Calculated properties

BEEF-vdW gives Ga₂Fr₂As₂O (space group C2/m) a volume of the conventional unit cell of 412.9 Å³, a number of atoms in the cell of 14 and a volume per atom of 29.49 Å³.